MACE-MPA-0 (machine-learned potential) run on LiPbSi (P6_3/mmc) finished: volume of the conventional unit cell (6 atoms) = 130.2 Å³, volume per atom = 21.70 Å³
GGA-PBEsol run on Mg4SSe2Te (P3m1) finished: volume of the conventional unit cell = 429.1 Å³, number of formula units Z = 2
r²SCAN run on KC3ON4H (P21/c) finished: volume of the conventional unit cell = 473.6 Å³, number of atoms in the cell = 40
PW91 run on Ga4PAs3 (Pc) finished: volume of the conventional unit cell (16 atoms) = 371.0 Å³, volume per atom = 23.19 Å³
PET-MAD-S 1.6 (machine-learned potential) run on LiLu4AlSe8 (F-43m) finished: volume of the conventional unit cell = 1436 Å³, number of atoms in the cell = 56
r²SCAN run on Li2CuSn (F-43m) finished: volume of the conventional unit cell = 245.4 Å³, number of atoms in the cell = 16
PET-OMat-S (machine-learned potential) run on CeCu2Sn2 (I4/mmm) finished: volume of the conventional unit cell (Z = 2) = 216.4 Å³, volume per atom = 21.64 Å³
DFT-LDA run on half-Heusler LiCdSb finished: volume of the conventional unit cell (12 atoms) = 277.6 Å³, volume per atom = 23.14 Å³